First-principles data

We ran DFT (r2SCAN) on rhombohedral AlFe₇ZnZr₃ [R3m] and found that its net magnetic moment per formula unit is 0.00 μB.
When monoclinic Ag₂F₅Pd [C2/c] is calculated with DFT (r2SCAN), the total magnetic moment per formula unit is 0.00 μB.
When BaLu2O4 [Pnma] is calculated with r²SCAN+rVV10, the magnetic moment per formula unit is 0.00 μB.
When orthorhombic B₃Ba₃ClO₉Pb₂ [C222₁] is calculated with r²SCAN+rVV10, the magnetic moment per formula unit is 0.00 μB.
When rhombohedral Br₃Cr is calculated with hybrid DFT (HSE06), the magnetic moment is 3.0 μB per formula unit.
When tetragonal Co₃Mn₃Sn₂ [P4̄m2] is calculated with DFT (PBE) (remark: another spin order may be lower), the total magnetic moment is 11.74 μB/formula unit.
When tetragonal AsIn₂Se [P4/mmm] is calculated with r²SCAN+rVV10, the magnetic moment is 0.00 μB/formula unit.
When Ce6PaS12 [R-3] is calculated with r²SCAN+rVV10, the total magnetic moment is 5.00 μB per formula unit.
When UFe4Si4 [I4/m] is calculated with hybrid DFT (HSE06) (remark: not the ground state), the magnetic moment is 2.09 μB/formula unit.
We ran DFT (r2SCAN) on monoclinic HgIn₃Sr₂ [Cm] and found that its magnetic moment per formula unit is 0.00 μB.
When tetragonal Eu₂F₂Se [I4/mmm] is calculated with DFT (r2SCAN) (remark: the magnetic order is undecided), the total spin moment per formula unit is 14.0 μB.
When orthorhombic C₂CeNi [Amm2] is calculated with vdW-DF2, the net moment is 1.09 μB per formula unit.
We ran vdW-DF-cx+U on cubic Ba₂O₆RuSc [Fm3̄m] (remark: not the ground state) and found that its net magnetic moment is 2.72 μB per formula unit.
We ran DFT (r2SCAN) on rhombohedral CdIn₂₂S₄₈Sc₈Tc [R3] (remark: the magnetic order is undecided) and found that its net magnetic moment per formula unit is 3.00 μB.
When monoclinic O₇Sn₂Ta₂ [P2/c] is calculated with DFT (r2SCAN), the magnetic moment is 0.00 μB per formula unit.
We ran AM05 on Sr2Co2O5 [Ima2] and found that its net moment is 0.43 μB per formula unit.
We ran DFT (r2SCAN) on triclinic Cu₈Ga₇MoO₁₆ [P1] (remark: the magnetic order is undecided) and found that its magnetic moment per formula unit is 2.39 μB.
We ran HSEsol on zircon-type DyO₄V (remark: other calculations of this phase find no net moment) and found that its magnetic moment is 5.00 μB/formula unit.
When CH2B3N3 [Pmm2] is calculated with r²SCAN+rVV10, the total magnetic moment is 0.00 μB/formula unit.
We ran DFT (r2SCAN) on CdMnRhO4 [Imma] and found that its total magnetic moment per formula unit is 0.00 μB.
When rhombohedral CuNbO₃ [R3c] is calculated with r²SCAN+U, the total magnetic moment is 0.00 μB per formula unit.
When NdScO4 [Cm] is calculated with PBEsol+SOC (remark: another spin order may be lower), the magnetic moment is 2.94 μB/formula unit.
We ran DFT (r2SCAN) on cubic F₄Na₂Zn [Fd3̄m] and found that its net magnetic moment per formula unit is 0.00 μB.
We ran hybrid DFT (HSE06) on La4Si2O7Se3 [I41/amd] and found that its net moment is 0.00 μB/formula unit.